Computed values

A15 Mo3Si (Pm-3n)
functional: DFT-r2SCAN
volume of the conventional unit cell: 116.8 Å³
number of formula units Z: 2

orthorhombic SnZn₂Hf₂ (Cmmm)
functional: HSE03
conventional cell volume: 186.9 Å³
number of formula units Z: 2

orthorhombic CrAl₂HgF₈ (Cmmm)
functional: DFT-HSE06
volume of the conventional unit cell: 366.7 Å³
number of formula units Z: 2

Ag3ZrCl2F6 (C2/m)
functional: DFT-r2SCAN
unit cell volume: 419.3 Å³
number of atoms in the cell: 24

triclinic VAu₂Sb (P1̄)
functional: r2SCAN+rVV10
unit-cell volume: 461.0 Å³
number of formula units Z: 6

CoPdAuAgSn4 (Cm)
functional: DFT-PBEsol
cell volume: 319.5 Å³
number of atoms in the cell: 16

Sc2Mg4Co (I4/mmm)
functional: DFT-r2SCAN
volume of the conventional unit cell (Z = 2): 290.9 Å³
volume per atom: 20.78 Å³

orthorhombic GeBrF (Pnma)
functional: r2SCAN+rVV10
cell volume (Z = 4): 269.2 Å³
volume per atom: 22.43 Å³